- Sr6Sn2Ge (No. 189): r²SCAN formation energy from the elements -0.68 eV per atom
- Ta3W6Nb2Mo (Immm): PET-OMat-S (machine-learned potential) formation energy from the elements -0.07 eV per atom
- SrFe12O19 (No. 194): r2SCAN+D4 formation energy from the elements -1.82 eV per atom
- Bi6SeO12 (No. 148): r²SCAN formation energy from the elements -1.12 eV per atom
- BaPtO3 (No. 186): r²SCAN formation energy from the elements -1.72 eV per atom
- Sr2RhAl2 (No. 166): r²SCAN formation energy from the elements -0.50 eV per atom
- Pb4Cd2Se3S3 (No. 47), superlattice with 1/1 periodicity: GGA-PBEsol formation energy from the elements -0.51 eV per atom
- TlLaBr (No. 164): r2SCAN+rVV10 formation energy from the elements -1.29 eV per atom